First-principles data

Crystal	Space group	Method	Remark	Result
triclinic CuV2O6	P-1, no. 2	HSEsol	the magnetic order is undecided	total magnetic moment per atom 0.11 μB per atom
monoclinic AuCrO4	P21/m, no. 11	r2SCAN+U	-	5d-projected electron count per Au site in the occupied bands 9.0; VBM-referenced center of mass of the occupied Au 5d partial DOS -3.75 eV; 3d-projected electron count per Cr site in the occupied bands 3.9; VBM-referenced center of mass of the occupied Cr 3d partial DOS -5.07 eV; 2p-projected electron count per O site in the occupied bands 4.7; VBM-referenced center of mass of the occupied O 2p partial DOS -4.30 eV